DFT-HSE06 gives ZnHg2SeTe2 (space group P3m1, no. 156) a cell volume (Z = 1) of 187.4 Å³ and a volume per atom of 31.24 Å³.
MACE-MPA-0 (machine-learned potential) gives FeNiB2 (space group Amm2, no. 38) a cell volume of 62.62 Å³ and a number of atoms in the cell of 8.
r2SCAN+rVV10 gives post-perovskite MgGeO3 (space group Cmcm) a cell volume of 180.6 Å³ and a number of formula units Z of 4.
DFT-r2SCAN predicts that Ge2SSe (space group R-3m, no. 166) has a cell volume (hexagonal axes) of 501.3 Å³ and a number of formula units Z of 6.
r2SCAN+rVV10 predicts that CsPuSiS4 (space group P-1) has a cell volume (Z = 2) of 379.0 Å³ and a volume per atom of 27.07 Å³.
MACE-MPA-0 (machine-learned potential) gives NaPbSb (space group F-43m, no. 216) a cell volume (12 atoms) of 414.7 Å³.
DFT-PBEsol gives Ca2CuZn3 (space group R-3m, no. 166) a cell volume (hexagonal axes) of 332.0 Å³ and a number of formula units Z of 3.
PET-OMat-S (machine-learned potential) predicts that W4Re (space group R-3m, no. 166) has a cell volume (hexagonal axes, 15 atoms) of 239.3 Å³.